Computed values

DFT (r2SCAN) predicts that Zn2AgInTe4 in I-42m has a conventional cell volume of 499.6 Å³ and a number of atoms in the cell of 16.
DFT-PBEsol gives the Cu-Pb compound Cu<sub>7</sub>Pb in #139 a conventional cell volume (16 atoms) of 208.6 Å³.
r2SCAN+D3(BJ)-ATM predicts that Nb5RuGe2 in P-4m2 has a conventional cell volume (Z = 1) of 129.3 Å³.
AM05 predicts that SiGe in #53 has a conventional cell volume of 172.1 Å³ and a number of formula units Z of 4.
hybrid DFT (HSE06) gives the Ta-Mo compound Ta<sub>11</sub>Mo in #71 a conventional cell volume of 428.5 Å³ and a number of formula units Z of 2.
PET-OMAD-S (machine-learned potential) gives the indium scandium selenide InScSe<sub>2</sub> in #140 a conventional cell volume (16 atoms) of 412.9 Å³.
hybrid DFT (HSE06) gives the Ti-W compound Ti<sub>3</sub>W<sub>2</sub> in #166 a conventional cell volume (hexagonal axes, Z = 3) of 245.3 Å³.
DFT-PBE gives CsCrS2 in R-3m a conventional cell volume (hexagonal axes) of 279.7 Å³ and a number of formula units Z of 3.
DFT (r2SCAN) gives TiAl3-type TaPd<sub>3</sub> a conventional cell volume (Z = 2) of 121.4 Å³ and a volume per atom of 15.18 Å³.
r2SCAN+rVV10 predicts that the Hf-Ti-Cu compound HfTiCu in #123 has a conventional cell volume of 100.1 Å³ and a number of atoms in the cell of 6.
hybrid DFT (HSE06) predicts that the Mg-La compound Mg<sub>2</sub>La in #227 has a conventional cell volume of 683.2 Å³ and a number of formula units Z of 8.
r2SCAN+rVV10 predicts that HgOsBr6 in C2/c has a conventional cell volume (Z = 4) of 973.4 Å³.